Calculated properties

formula; space group; case; functional; result
(001) BaCaSi surface; No. 62; -; r2SCAN+rVV10; surface energy 0.72 J/m²
(100) Co4Fe3Ga surface; No. 123; Fe2Co2 termination above FeCo2Ga; r2SCAN meta-GGA; work function 4.99 eV
GeSSe; No. 25; -; r2SCAN+rVV10; bulk modulus 30 GPa
InN4Sc2Y; No. 65; -; DFT (PBEsol); energy of formation -1.42 eV per atom